| formula | space group | theory | result |
|---|---|---|---|
| Li4CoSiO6 | C2 | r²SCAN+U | mean spins with what they induce (Co) 1 μB |
| Mn2FeF6 | P42/mnm | r²SCAN+U | mean spins with what they induce (Mn) 5 μB; mean spins with what they induce (Fe) 4 μB |
| MnSrPF | P4/nmm, No. 129 | r2SCAN meta-GGA | mean spins with what they induce (Mn) 4.35 μB |
| hexagonal perovskite NiRbCl3 | - | r²SCAN+U | mean spins with what they induce (Ni) 2 μB |
| CuK2Cs4Si2O8 | P42/mnm, No. 136 | r²SCAN+U | mean spins with what they induce (Cu) 1 μB |
| FeMn | Pmma, No. 51 | r2SCAN meta-GGA | mean spins with what they induce (Mn) 3.64 μB; mean spins with what they induce (Fe) 2.74 μB |
| CuLi6B4O10 | P-1, No. 2 | r²SCAN+U | mean spins with what they induce (Cu) 1 μB |
| K4MnO4 | P-1 | r²SCAN+U | mean spins with what they induce (Mn) 3 μB |
| Cr2MgAgO8 | C2/m, No. 12 | r2SCAN meta-GGA | mean spins with what they induce (Ag) 1 μB |
| Ga6VY2 | P-3m1, No. 164 | r2SCAN meta-GGA | mean spins with what they induce (V) 2.3 μB |
| InMnY3S7 | P63, No. 173 | r2SCAN meta-GGA | mean spins with what they induce (Mn) 4.93 μB |
| perovskite CrNdO3 | - | r2SCAN meta-GGA | mean spins with what they induce (Cr) 2.93 μB |
| MnCr2HfS6 | R3 | r2SCAN meta-GGA | mean spins with what they induce (Mn) 4.78 μB |
| NiAg2F8 | P21/c, No. 14 | r²SCAN+U | mean spins with what they induce (Ni) 2 μB |
| WSnO4 | Cmmm, No. 65 | r2SCAN meta-GGA | mean spins with what they induce (W) 0.37 μB |
| WMgF6 | R-3, No. 148 | r²SCAN+U | mean spins with what they induce (W) 2 μB |